Compound; Symmetry; Case; Method; Remark; Result
ZnMoF5; C2/c; -; r²SCAN+U; -; "size of the Mo NMR quadrupolar coupling C_Q 3.33 MHz; highest ν_NQR(Mo) 0.978 MHz"
gallium nitride (GaN); -; pair made of a phosphorus dopant on a nitrogen site and a cadmium dopant on a gallium site (PN–CdGa); DFT-HSE06; "Cd_Ga–P_N(+5) can rearrange into a lower defect; Cd_Ga–P_N(+5) may not be converged; Cd_Ga–P_N can rearrange into a lower defect"; binding energy E_b (energy cost of separating the pair) for E_F at the VBM 3.06 eV
wurtz-stannite Cu₂MgSiS₄; -; copper-on-magnesium antisite defect (CuMg), in the growth that favours it most; r²SCAN with HSE06 band edges; -; "E_f(q = 0, E_F = E_VBM) 0.95 eV; E_f(q = -1, E_F = E_VBM) 1.14 eV"
Na3U4O12; R-3; -; r²SCAN+U; -; "⟨V_Bader⟩(Na) 8.6 Å3; ⟨V_Bader⟩(U) 15.4 Å3; ⟨V_Bader⟩(O) 15.9 Å3"
scandium cobalt iridium boride (ScCo₂IrB); P4/mmm; -; DFT-r2SCAN; -; "position of the reflectivity dip 420 nm; reflectance at the dip minimum 46 %"
FeTiTe; F-43m; -; DFT-r2SCAN; -; maximum polar LO phonon wavenumber 363 1/cm
Zr-Fe-Co compound Zr₃Fe₈Co; R3m; -; DFT-r2SCAN; -; "Zr 4d orbital occupancy per atom 3.2; occupied Zr 4d band centre relative to E_F -2.44 eV; Fe 3d orbital occupancy per atom 6.8; occupied Fe 3d band centre relative to E_F -2.54 eV; Co 3d orbital occupancy per atom 7.7; occupied Co 3d band centre relative to E_F -2.63 eV"
Ba-Cu compound BaCu; P6₃/mmc; -; r²SCAN+rVV10; -; "interband ε_2 at 3 eV 5.9; interband ε_2 at 5 eV 1.9"
dysprosium tin carbide (Dy₃SnC); Pm3̄m; -; DFT-r2SCAN; -; "interband ε_2 at 3 eV 11; interband ε_2 at 5 eV 6.2"
rubidium cobalt selenide (Rb₂CoSe₂); Ibam; (100) facet; r²SCAN+rVV10; -; surface energy 0.34 J/m2
HfOS; P2₁3; (111) facet, 3 O termination above Hf, from the bulk band edges; DFT-r2SCAN; -; surface electron affinity 3.21 eV
V-W-Al compound VW₂Al; Ama2; -; DFT-r2SCAN; -; "free-carrier plasma frequency 2.05 eV; Fermi velocity v_F (rms) 2.46 ×10⁵ m/s; ρλ 31.0 ×10⁻¹⁶ Ω m²; lowest free-carrier plasma energy 1.96 eV; ħω_p (max) 2.13 eV; figure of merit ρλ along the optimal transport axis 29.4 ×10⁻¹⁶ Ω m²"
Be₃ZnSe₃Te; Pm; -; DFT-PBEsol; -; "transverse elastic wave velocity in the polycrystal 2.873 km s⁻¹; θ_D^el 353.1 K"
vanadium titanium oxide (V₂Ti₂O₇); C2/m; (010) facet, 4.3 Å film; PBEsol+DMFT; -; "largest local d moment surviving at long times in the paramagnet 1.926 μB; maximum instantaneous local moment of a d shell 2.148 μB"
Tb-Cu-In compound Tb₂Cu₂In; P4/mbm; (110) facet, a half layer of Tb termination above 2 In and, on the other side, a half layer of Tb termination above Cu; DFT-r2SCAN; -; "averaged surface energy E_surf 1.37 J/m2; mean tensile surface stress τ (in-plane average) 0.8 N/m"
Sc-Zn-Ga compound Sc₂ZnGa₃; Fmmm; -; DFT-r2SCAN; -; "bare conduction-electron plasma energy E_p 4.41 eV; smallest principal value of unscreened ħω_p 4.27 eV; lowest plasmon energy ħω_pl 14.54 eV; solar absorptivity of the opaque material 46 %; daylight transmittance of a 10 nm film 23 %; bandwidth of hyperbolic dispersion 0.00 eV"